{"compound": "PbZrO4", "space_group": "No. 13", "method": "a learned potential, harmonic, on a structure that the potential relaxed and DFT didn't", "upper-to-lower edge frequency ratio of the lowest phonon band gap (machine-learning potential, 1 if no gap)": 1, "zero-point energy from a machine-learned potential [meV per atom]": 63.9, "vibrational entropy at 298 K from a machine-learning potential [J/(mol K)]": 121.8}
{"compound": "Ag24Sb7PS32", "space_group": "No. 8", "method": "a learned potential, harmonic, on a structure that the potential relaxed and DFT didn't", "upper-to-lower edge frequency ratio of the lowest phonon band gap (machine-learning potential, 1 if no gap)": 1.08, "zero-point energy from a machine-learned potential [meV per atom]": 32.5, "vibrational entropy at 298 K from a machine-learning potential [J/(mol K)]": 2528}
{"compound": "ScGa3O6", "space_group": "No. 33", "method": "a learned potential, harmonic, on a structure that the potential relaxed and DFT didn't", "upper-to-lower edge frequency ratio of the lowest phonon band gap (machine-learning potential, 1 if no gap)": 1, "zero-point energy from a machine-learned potential [meV per atom]": 73.5, "vibrational entropy at 298 K from a machine-learning potential [J/(mol K)]": 167}
{"compound": "Ca3NF3", "space_group": "Pm-3m", "method": "a learned potential, harmonic, on a structure that the potential relaxed and DFT didn't", "upper-to-lower edge frequency ratio of the lowest phonon band gap (machine-learning potential, 1 if no gap)": 1.03, "zero-point energy from a machine-learned potential [meV per atom]": 48.3, "vibrational entropy at 298 K from a machine-learning potential [J/(mol K)]": 164.5}
{"compound": "BaLa5Ir3", "space_group": "No. 62", "method": "PET-OMat, harmonic, on a structure that the potential relaxed and DFT didn't", "upper-to-lower edge frequency ratio of the lowest phonon band gap (machine-learning potential, 1 if no gap)": 1, "zero-point energy from a machine-learned potential [meV per atom]": 15.4, "vibrational entropy at 298 K from a machine-learning potential [J/(mol K)]": 454.5}
{"compound": "CsSb2S4", "space_group": "No. 2", "method": "a learned potential, harmonic, on a structure that the potential relaxed and DFT didn't", "upper-to-lower edge frequency ratio of the lowest phonon band gap (machine-learning potential, 1 if no gap)": 1.03, "zero-point energy from a machine-learned potential [meV per atom]": 31.1, "vibrational entropy at 298 K from a machine-learning potential [J/(mol K)]": 261.8}
{"compound": "Ba3LaFeTi3O12", "space_group": "No. 160", "method": "a learned potential, harmonic, on a structure that the potential relaxed and DFT didn't", "upper-to-lower edge frequency ratio of the lowest phonon band gap (machine-learning potential, 1 if no gap)": 1, "zero-point energy from a machine-learned potential [meV per atom]": 59.1, "vibrational entropy at 298 K from a machine-learning potential [J/(mol K)]": 432}
{"compound": "ordered In0.5Ga0.5Sb2", "space_group": "No. 8", "method": "a learned potential, harmonic, on a structure that the potential relaxed and DFT didn't", "upper-to-lower edge frequency ratio of the lowest phonon band gap (machine-learning potential, 1 if no gap)": 1, "zero-point energy from a machine-learned potential [meV per atom]": 22.9, "vibrational entropy at 298 K from a machine-learning potential [J/(mol K)]": 128.1}
{"compound": "Mg3TiSe5", "space_group": "No. 11", "method": "PET-MAD, harmonic, on a structure that the potential relaxed and DFT didn't", "upper-to-lower edge frequency ratio of the lowest phonon band gap (machine-learning potential, 1 if no gap)": 1, "zero-point energy from a machine-learned potential [meV per atom]": 30.2, "vibrational entropy at 298 K from a machine-learning potential [J/(mol K)]": 306.9}
{"compound": "BaLuO2H", "space_group": "P31", "method": "a learned potential, harmonic, on a structure that the potential relaxed and DFT didn't", "upper-to-lower edge frequency ratio of the lowest phonon band gap (machine-learning potential, 1 if no gap)": 1.22, "zero-point energy from a machine-learned potential [meV per atom]": 68.7, "vibrational entropy at 298 K from a machine-learning potential [J/(mol K)]": 127.5}
{"compound": "Lu2PtO5", "space_group": "No. 156", "method": "PET-MAD, harmonic, on a structure that the potential relaxed and DFT didn't", "upper-to-lower edge frequency ratio of the lowest phonon band gap (machine-learning potential, 1 if no gap)": 1.02, "zero-point energy from a machine-learned potential [meV per atom]": 63.4, "vibrational entropy at 298 K from a machine-learning potential [J/(mol K)]": 169.6}
{"compound": "LaGa2P3", "space_group": "No. 38", "method": "PET-MAD, harmonic, on a structure that the potential relaxed and DFT didn't", "upper-to-lower edge frequency ratio of the lowest phonon band gap (machine-learning potential, 1 if no gap)": 1.03, "zero-point energy from a machine-learned potential [meV per atom]": 39.5, "vibrational entropy at 298 K from a machine-learning potential [J/(mol K)]": 177.0}
{"compound": "Mg2NiP2", "space_group": "Immm", "method": "PET-MAD, harmonic, on a structure that the potential relaxed and DFT didn't", "upper-to-lower edge frequency ratio of the lowest phonon band gap (machine-learning potential, 1 if no gap)": 1.03, "zero-point energy from a machine-learned potential [meV per atom]": 44.8, "vibrational entropy at 298 K from a machine-learning potential [J/(mol K)]": 122.0}
{"compound": "Ba2HfZrPd4", "space_group": "No. 123", "method": "a learned potential, harmonic, on a structure that the potential relaxed and DFT didn't", "upper-to-lower edge frequency ratio of the lowest phonon band gap (machine-learning potential, 1 if no gap)": 1.06, "zero-point energy from a machine-learned potential [meV per atom]": 18.7, "vibrational entropy at 298 K from a machine-learning potential [J/(mol K)]": 363.2}
{"compound": "ZrSeF2", "space_group": "P-1", "method": "PET-MAD, harmonic, on a structure that the potential relaxed and DFT didn't", "upper-to-lower edge frequency ratio of the lowest phonon band gap (machine-learning potential, 1 if no gap)": 1.02, "zero-point energy from a machine-learned potential [meV per atom]": 45.1, "vibrational entropy at 298 K from a machine-learning potential [J/(mol K)]": 109.2}
{"compound": "Sr2Nb2O7", "space_group": "No. 46", "measured": "Sr2Nb2O7 (Cmc21): standard entropy 238.5 J/(mol K) (298.15 K, low-temperature heat capacity)", "method": "a learned potential, harmonic, on a structure that the potential relaxed and DFT didn't", "upper-to-lower edge frequency ratio of the lowest phonon band gap (machine-learning potential, 1 if no gap)": 1.13, "zero-point energy from a machine-learned potential [meV per atom]": 62.7, "vibrational entropy at 298 K from a machine-learning potential [J/(mol K)]": 239}